DFT results

## BN [P-6m2], at 600 K
r²SCAN+rVV10 results
κ-weighted median phonon group velocity for transport along the most conductive direction: 9.8 km/s
median heat-carrier lifetime in the most thermally conductive direction: 2.6 ps

## Rb2ZnGeSe4 [#121], at 600 K
r²SCAN+rVV10 results
κ-weighted median phonon group velocity for transport along the most conductive direction: 1.6 km/s
median heat-carrier lifetime in the most thermally conductive direction: 2.5 ps

## KMgAs [#129], at 600 K
r²SCAN+rVV10 results
median velocity of phonons carrying heat along the worst-conducting direction: 1.3 km/s
median τ of heat-carrying phonons along the direction of lowest κ: 4.0 ps

## monoclinic germanium phosphide [#12], at 300 K
r²SCAN+rVV10 results
κ-weighted median phonon group velocity for transport along the most conductive direction: 2.2 km/s
median heat-carrier lifetime in the most thermally conductive direction: 35 ps

## CaFe2O4-type BaDy2O4, at 300 K
DFT (r2SCAN) results
κ-weighted median phonon group velocity for transport along the most conductive direction: 2.0 km/s
median heat-carrier lifetime in the most thermally conductive direction: 7.0 ps

## Mo2TeSe3 [#156], at 600 K
r²SCAN+rVV10 results
median velocity of phonons carrying heat along the worst-conducting direction: 1.4 km/s
median τ of heat-carrying phonons along the direction of lowest κ: 57 ps

## BaGdCuSe3 [#63], at 300 K
r²SCAN+rVV10 results
κ-weighted median phonon group velocity for transport along the most conductive direction: 1.6 km/s
median heat-carrier lifetime in the most thermally conductive direction: 11 ps

## CuAlP2Se6 [R3], at 300 K
r²SCAN+rVV10 results
median velocity of phonons carrying heat along the worst-conducting direction: 1.4 km/s
median τ of heat-carrying phonons along the direction of lowest κ: 25 ps